DFT results

crystal	symmetry	case	method	remark	result	measured
orthorhombic Cd3SeSTe	C2221	-	SevenNet-l3i5+D3(BJ) (machine-learned potential)	-	transverse elastic wave velocity in the polycrystal 1.494 km/s; elastic-constant Debye temperature T_D 163.0 K	-
orthorhombic tin sesquiselenide(001) surface	Pnma	14.3 Å thick	MS1	doubtful: it includes the strain energy of another functional's geometry	surface energy 0.04 J/m²	-
trigonal CaPdPO6	P312	-	TM	-	ΔH_f -1.72 eV per atom	-
Hf2As	P-62m	(10-10) surface, 6.2 Å film	GGA-PBEsol	-	work function 3.83 eV	-
monoclinic CaCrO3	C2/c	-	r²SCAN+U	-	hull distance 56 meV/atom; ρ 4.44 g/cm^3	-
monoclinic Cr2TiTe4	C2/m	-	r²SCAN+rVV10	-	calculated band gap in the semiconducting spin channel 0.34 eV	-
monoclinic Na7Co2O6	C2/c	-	r²SCAN	in its own antiferromagnetic order	total magnetic moment per atom 0.00 Bohr magnetons per atom	-
tetragonal Sr2CaTi3O9	P4/mmm	-	r²SCAN+rVV10	-	ΔH_f -3.51 eV per atom	-
orthorhombic Pb2BiVO6	Pnma	-	r²SCAN	-	minimum V–O interatomic distance 1.70 Å; minimum Bi–O interatomic distance 2.22 Å; minimum Pb–O interatomic distance 2.29 Å	-
trigonal La3BiSe2	P-3m1	S dopant on a Se site, substitution level 1/8	PET-OMAD-S (machine-learned potential)	-	substitution energy E_sub -0.33 eV	-
GaSb covered by a-Si0.9Mg0.1O1.9	-	-	r²SCAN	a learned potential made the glass; this method failed its lab check	dielectric layer mass density 2.335 g/cm^3; ion-clamped dielectric constant of the insulator 2.215	-
tetragonal YFeCoSi2	I-4m2	-	r²SCAN	-	ΔH_f -0.65 eV per atom	-
Se	P21	-	rev-vdW-DF2	doubtful	harmonic mean of the directional hole effective masses 0.458 m0	Se (trigonal, P3121): hole mass = 1.4 m_e (density-of-states)
orthorhombic Tb3Ru2Ge3(001) surface	Cmcm	TbGe termination above Tb	r²SCAN	-	work function 3.28 eV	-
triclinic C18H26CuN4O4	P-1	-	r²SCAN+rVV10	-	stiffness coefficient c24 -1.5 GPa; stiffness coefficient c25 -4.2 GPa; stiffness coefficient c26 3.7 GPa; stiffness coefficient c34 -2.8 GPa; stiffness coefficient c35 0.4 GPa; stiffness coefficient c36 -2.0 GPa	-
monoclinic NaOsO2F2	P21/c	-	r²SCAN	-	magnitude of the Os spin magnetic moment with spin-orbit coupling 0.86 Bohr magnetons	-
orthorhombic ordered FeGa0.5Al0.5	Pmmm	-	r²SCAN	-	G-modulus 70 GPa	-
hexagonal LuInO3	P63cm	-	r²SCAN	without LO-TO splitting	highest Γ-point phonon frequency 645 cm⁻¹	-
Nb4W3Mo	Pmmm	-	r²SCAN	-	N(E_F) including spin-orbit coupling 0.57 per eV per atom	-
orthorhombic Mg2NbO2F3	Pnma	-	Boltzmann equation in r²SCAN	-	relative coherence contribution to the lattice thermal conductivity at 300 K (BTE, r2SCAN) 4.90 %; lattice thermal conductivity anisotropy κ_max/κ_min at 300 K (r2SCAN) 4.6; lattice thermal conductivity along the least conductive direction at 300 K (r2SCAN) 4.06 W/m-K; average frequency-normalised phonon broadening at 300 K at the r2SCAN level 1.3 %; average κ_L at 300 K (BTE, r2SCAN) 10.67 W/m-K	-
HfSnS2Se2	P-3m1	-0.5% biaxial strain in the (0001) plane	PBE0	-	calculated minimum direct band gap 2.311 eV	-
C14H7N4O12Rb	P-1	-	r²SCAN+rVV10	-	effective DOS N_v (T = 300 K) 1.3e+21 cm^-3; energy separation ΔE to the next valence band 0.05 eV	-
trigonal MgZn2S3	P3m1	at 2 gigapascals	GGA-PBEsol	-	lowest Γ-point phonon frequency excluding acoustic modes (imaginary reported as negative) 56.97 cm⁻¹; mean phonon thermal conductivity κ_ph at a temperature of 300 K 17.22 W/m-K; κ_ph(300 K) perpendicular to the c axis 19.15 W/m-K; lattice contribution to the c-axis thermal conductivity at 300 K 13.36 W/m-K; κ_l,avg (300 K, no isotope scattering) 18.10 W/m-K	-
rhombohedral Rb2CdGeBr6	R-3	-	r²SCAN+rVV10 shifted to the HSE06 gap	-	calculated absorption onset relative to the band gap 0.77 eV; direct-transition absorption onset at α = 10 × 10⁴ cm⁻¹ 2.99 eV; coefficient of direct absorption for 589 nm light 0.00 per μm; limiting efficiency of a 0.5-micrometre-thick solar cell based on the direct absorption spectrum 3.5 %	-